Simulation summary

We ran hybrid DFT (HSE06) on monoclinic B1 Mn1 Na3 O7 P1 in P2_1/m and found that its calculated least direct gap is 3.66 eV.